With r2SCAN, we obtain for orthorhombic Rb₂Cu₂TeS in #71 a conventional cell volume of 924.0 Å³, a number of formula units Z of 4 and a volume per atom of 38.50 Å³.
Calculations on orthorhombic In₂GaAlSb₄ in #25 with PBEsol yield a conventional cell volume of 253.7 Å³, a number of formula units Z of 1 and a volume per atom of 31.71 Å³.
With PBEsol, we obtain for hexagonal PdCu₆Ge in #187 a conventional cell volume of 97.78 Å³ and a number of atoms in the cell of 8.
With PET-OMat-S (machine-learned potential), we obtain for Li2Ba2ZrSeS4 in C2/m a conventional cell volume (Z = 2) of 497.9 Å³.
Calculations on KRhSe2 in R3m with r2SCAN yield a conventional cell volume (hexagonal axes, 12 atoms) of 276.0 Å³ and a volume per atom of 23.00 Å³.
Calculations on cubic PdAg₃ in #221 with rMS-RPBEl yield a conventional cell volume of 66.26 Å³ and a number of atoms in the cell of 4.
Calculations on tetragonal SnPb₃Ge₄ in #121 with PBEsol yield a conventional cell volume of 493.6 Å³ and a number of atoms in the cell of 16.
With r²SCAN+D4, we obtain for rhombohedral Ga₄Al₃P₃Sb₄ in #160 a conventional cell volume (hexagonal axes) of 1048 Å³, a number of formula units Z of 3 and a volume per atom of 24.94 Å³.
Calculations on Zr3InN in Pmmm with mBEEF yield a conventional cell volume of 92.56 Å³ and a number of atoms in the cell of 5.
Calculations on cubic ZrRhCuIn in #216 with r2SCAN yield a conventional cell volume (16 atoms) of 268.4 Å³ and a volume per atom of 16.77 Å³.
Calculations on HfZr2Ti2N5 in Immm with RPBE yield a conventional cell volume of 227.6 Å³ and a number of atoms in the cell of 20.
With PBEsol, we obtain for PtO2 in Pa-3 a conventional cell volume (12 atoms) of 118.6 Å³.
With PET-OMAD-S+D3(BJ) (machine-learned potential), we obtain for rhombohedral InGa₃S₄ in #160 a conventional cell volume (hexagonal axes) of 511.0 Å³ and a number of atoms in the cell of 24.
Calculations on orthorhombic Mg₂In₆Ga in #71 with r2SCAN yield a conventional cell volume (18 atoms) of 427.9 Å³.
With r²SCAN+rVV10, we obtain for rhombohedral CsAu(CN)₂ in #166 a conventional cell volume (hexagonal axes) of 523.1 Å³, a number of atoms in the cell of 18 and a volume per atom of 29.06 Å³.
With PET-OMAD-S+D3(BJ) (machine-learned potential), we obtain for C4H6S2 in Fdd2 a conventional cell volume of 1090 Å³ and a number of atoms in the cell of 96.
With rVV10, we obtain for hexagonal PtCu₂Sn₂ in #187 a conventional cell volume of 97.78 Å³ and a number of formula units Z of 1.
Calculations on monoclinic ScVTa₂O₈ in #3 with r2SCAN yield a conventional cell volume of 136.2 Å³ and a number of atoms in the cell of 12.
With PET-OMAD-S (machine-learned potential), we obtain for alpha-AgGaO2 in R-3m a conventional cell volume (hexagonal axes, 12 atoms) of 143.1 Å³.
Calculations on monoclinic Sc₂In₄Te₅S₃ in #6 with rev-vdW-DF2 yield a conventional cell volume of 421.7 Å³ and a number of atoms in the cell of 14.
With PET-MAD-S 1.6 (machine-learned potential), we obtain for orthorhombic Ga₂AlAs₂Sb in #44 a conventional cell volume (Z = 2) of 298.4 Å³.
Calculations on ZrCu3S4 in P-43m with r2SCAN yield a conventional cell volume (8 atoms) of 170.6 Å³.
With MACE-MPA-0 (machine-learned potential), we obtain for Mg4PbP2Bi2 in P4/mmm a conventional cell volume (Z = 1) of 258.1 Å³.
Calculations on triclinic PtSCl₂ in #2 with r²SCAN+rVV10 (remark: doubtful: two programs disagree under rev-vdW-DF2) yield a conventional cell volume of 181.5 Å³, a number of atoms in the cell of 8 and a volume per atom of 22.69 Å³.
Calculations on ScNiAl2 in Cmcm with r2SCAN yield a conventional cell volume (Z = 4) of 252.3 Å³.
With r²SCAN+rVV10, we obtain for trigonal PbSn₂Se₃ in #164 a conventional cell volume of 164.9 Å³, a number of formula units Z of 1 and a volume per atom of 27.49 Å³.
Calculations on Ta10Ni3Ge3 in Fmm2 with r2SCAN yield a conventional cell volume of 1014 Å³ and a number of atoms in the cell of 64.
With PBEsol, we obtain for orthorhombic BaMgN₁₂ in #22 a conventional cell volume (56 atoms) of 773.9 Å³.
Calculations on Sr2Zn4GeSi3 in P-4m2 with PBEsol yield a conventional cell volume of 189.4 Å³ and a number of atoms in the cell of 10.
With PBE, we obtain for Mn3Pt12Al in P-6m2 a conventional cell volume of 241.6 Å³ and a number of atoms in the cell of 16.
With optB88-vdW, we obtain for fluorite CdF₂ in #225 a conventional cell volume of 162.8 Å³ and a number of formula units Z of 4.
Calculations on trigonal CaZnO₂ in #156 with r2SCAN (remark: doubtful: the cell isn't fully relaxed) yield a conventional cell volume of 58.69 Å³ and a number of atoms in the cell of 4.